Calculated properties

Crystal  Space group  Case  Theory  Remark  Result
gordonite (MgAl₂(PO₄)₂(OH)₂·8H₂O)  -  -  r²SCAN  -  strongest infrared line 3047 cm-1; strongest infrared line's intensity 5705 km/mol; total infrared intensity 37993 km/mol; highest polar longitudinal frequency 3750 cm-1
monoclinic Re1 Zr8  #12  -  Eliashberg theory (on r2SCAN's linear response, with PBEsol's spin-orbit correction)  -  Sommerfeld coefficient γ in r2SCAN, with any correction for spin-orbit coupling 32.87 mJ/(mol K²); superconducting temperature by anisotropic Eliashberg theory in r2SCAN, with any correction for spin-orbit coupling 4.1 K; electron-phonon coupling λ 0.71; superconducting temperature by isotropic Eliashberg theory 3.9 K; spread of the superconducting gap over the Fermi surface in r2SCAN, with any correction for spin-orbit coupling 20 %; London penetration depth without defects in r2SCAN, with any correction for spin-orbit coupling 89 nm
tetragonal Ag1 Au1 Ba1 Ge2  #119  -  r²SCAN  -  computed band gap 0.0 eV
TmAl  Pbcm  -  r²SCAN  -  elastic constant (C11) 150 GPa; elastic constant (C12) 40.3 GPa; elastic constant (C13) 26.7 GPa; elastic constant (C22) 151 GPa; elastic constant (C23) 37.9 GPa; elastic constant (C33) 139 GPa
orthorhombic Au2 P4 Sr1  #70  electron transport  HSE06 + spin-orbit coupling  -  Seebeck coefficient at 300 K (doping 1e+18 per cm³) -452 μV/K; Seebeck coefficient at 300 K (doping 1e+19 per cm³) -262 μV/K; Seebeck coefficient at 300 K (doping 1e+20 per cm³) -127 μV/K; Seebeck coefficient at 300 K (doping 1e+21 per cm³) -41 μV/K
monoclinic HfZrO₄ (10-2) [ferroelectric hafnia (210)]/monoclinic Nb₂O₅ (100) interface  -  -  r2SCAN+rVV10  -  work of separation 1.92 J/m²; shortest distance across 1.98 Å; interface dipole -0.69 eV
tetragonal Mg1 Rb2 Sb2 Yb1  #115  -  r2SCAN+rVV10  -  electron density of states mass 0.36 m_e; effective density of conduction states at 300 K 5.4e+18 per cm³; distance to the next conduction band 0.31 eV; distance to the next valence band 0.00 eV
monoclinic Ge2 Re1  #12  -  r²SCAN  -  nearest neighbours (Ge–Ge) 2.48 Å; nearest neighbours (Re–Ge) 2.56 Å
SrAuCuGe2  I-4m2  +2.25% biaxial strain in the (001) plane  HSE  -  computed band gap 0.0 eV
triclinic Ag1 Ga1 S5 Zn3  #1  V(Ga) defect, site 1a at 0.01 0.19 0.6  r2SCAN with HSE06 band edges  further charges may be stable  transition level above valence band (+2/+1) 0.15 eV; transition level below conduction band (+2/+1) 2.70 eV; transition level above valence band (+1/-1) 0.91 eV; transition level below conduction band (+1/-1) 1.94 eV; transition level above valence band (-2/-3) 1.83 eV; transition level below conduction band (-2/-3) 1.03 eV
triclinic Li1 Np1 O6 V1  #2  -  HSE  -  computed least direct gap 3.63 eV
cubic Si (110) with a half-Heusler TaRuSb (110) overlayer  -  -  r2SCAN+rVV10 with HSE06 band edges  -  valence offset (film less substrate) -0.35 eV; conduction offset (film less substrate) -0.22 eV
triclinic Ag2 Ba1 Se1 Sn1 Te3  #1  -  r2SCAN+rVV10  -  elastic constant (C24) -4.4 GPa; elastic constant (C25) 3.4 GPa; elastic constant (C26) -1.1 GPa; elastic constant (C34) -1.2 GPa; elastic constant (C35) 3.2 GPa; elastic constant (C36) 0.9 GPa
orthorhombic perovskite barium hafnium sulfide  -  -  r²SCAN  -  volume 25 Å³ per atom
rhombohedral Cu3 Ni2 Pd1  #166  -  r2SCAN + spin-orbit coupling  -  orbital moments (spins along c, Pd) 0.006 μB; orbital moments (spins along a, Pd) 0.003 μB
monoclinic Bi1 Sb1 Te5  #8  -1% uniaxial strain along [010]  r2SCAN+D3(BJ)  -  computed smallest direct gap 0.679 eV
Ca2WSeO8  P2/c  -  HSE06+BSE  -  binding energy of the lowest direct exciton 1.490 eV; energy of the lowest bright exciton 4.894 eV; refractive index at 589 nm with excitons 1.939
rhombohedral B6 Ba7 Nb1 O18  #148  -  r²SCAN  -  electron density of states mass 17 m_e; effective density of conduction states at 300 K 1.8e+21 per cm³; distance to the next conduction band of its spin 0.00 eV; distance to the conduction bottom of the other spin 0.39 eV; hole density of states mass 15 m_e; effective density of valence states at 300 K 1.4e+21 per cm³
wurtzite aluminum nitride  -  Ge(Al)–V(N) pair  r²SCAN  Ge_Al–v_N(+4) may not be converged; at or just beyond a band edge in HSE06  transition level above valence band (+4/+3) -0.79 eV
trigonal N1 Sc1 Zr1  #156  -  r²SCAN  -  resistivity times mean free path along worst axis 39.7 ×10⁻¹⁶ Ω m²; spin polarisation of current 41 %
tetragonal Al5 Co1  #140  -  r²SCAN  -  field gradient Vzz (Co) 1.44 ×10²¹ V/m²; field gradient's asymmetry (Co) 0.00; quadrupole coupling size (Co) 14.6 MHz; highest NQR line (Co) 3.14 MHz
monoclinic Mg2 S3 Zn1  #9  -  phonons at Γ and the response to a field (r2SCAN+rVV10)  -  static permittivity, as AMSET was given it 6.9; polar phonon's effective energy 49 meV
monoclinic Bi1 In1 O4  #13  -  PET-OMat-S+D3(BJ) (machine-learned potential)  -  mean lattice thermal conductivity at 300 K 10.30 W/(m K); mean lattice thermal conductivity at 300 K with a single isotope of each element 10.31 W/(m K)
Rh2IrGa3  P4/mmm  -  r²SCAN  -  bulk modulus 222 GPa